First-principles data

Crystal  Space group  Method  Result
Cd₃Hg₃Se₅Te  #156  r²SCAN  volume of the unit cell 362.0 Å³; number of atoms in the cell 12
Ga2Sn4BiAs  P1  r²SCAN  volume of the unit cell (16 atoms) 502.2 Å³
Cd₃In₂GaSb₃S₃  #8  GGA-PBEsol  volume of the unit cell (24 atoms) 687.8 Å³
MgScS₂  #166  r²SCAN+rVV10  volume of the unit cell (hexagonal axes, Z = 3) 210.3 Å³
MgZn2O3  Immm  HSE  volume of the unit cell 115.3 Å³; number of atoms in the cell 12
Cs₂Sm₂ZrS₆  #12  r²SCAN+rVV10  volume of the unit cell (22 atoms) 672.3 Å³
V₆Mo₃Ti₂Cr  #71  PET-OMat-S (machine-learned potential)  volume of the unit cell 344.2 Å³; number of formula units Z 2
calcium acetylide  #139  PBE+D3  volume of the unit cell 93.54 Å³; number of formula units Z 2
La₃RhSe₂  #139  PET-MAD-S 1.6 (machine-learned potential)  volume of the unit cell (12 atoms) 332.7 Å³; volume per atom 27.73 Å³
LaFeIn₂  #65  revPBE  volume of the unit cell 417.5 Å³; number of formula units Z 4
MgZrFeGe₂  #12  MACE-MPA-0 (machine-learned potential)  volume of the unit cell 337.8 Å³; number of atoms in the cell 20; volume per atom 16.89 Å³
CaCu₂Si  #166  optB88-vdW  volume of the unit cell (hexagonal axes) 217.6 Å³; number of formula units Z 3
Si₃Ge₅  #156  GGA-PBE  volume of the unit cell (8 atoms) 180.0 Å³
PdRuSi  #189  GGA-PBEsol  volume of the unit cell (Z = 3) 123.4 Å³
Ga₇P₂As₄Sb  #160  r²SCAN  volume of the unit cell (hexagonal axes, Z = 3) 959.1 Å³
RhSi₂  #225  revTPSS  volume of the unit cell 179.5 Å³; number of atoms in the cell 12
Sc3PdGe3  C2/m  GGA-PBEsol  volume of the unit cell (Z = 4) 504.0 Å³
BaSnS2  P21/c  HSE  volume of the unit cell (16 atoms) 474.7 Å³; volume per atom 29.67 Å³
MgCdPb₂O₄  #107  rVV10  volume of the unit cell 876.7 Å³; number of formula units Z 6
Ti10Zn8AlGa  I4/mmm  GGA-PBEsol  volume of the unit cell 596.9 Å³; number of formula units Z 2
Li2CdPb  P-6m2  r²SCAN  volume of the unit cell (4 atoms) 87.59 Å³
Mo6Fe3NiN2  P21  r²SCAN  volume of the unit cell (24 atoms) 298.6 Å³
KPbSb  #186  r²SCAN  volume of the unit cell (Z = 2) 230.0 Å³
V₃N  #167  r²SCAN  volume of the unit cell (hexagonal axes) 270.2 Å³; number of atoms in the cell 24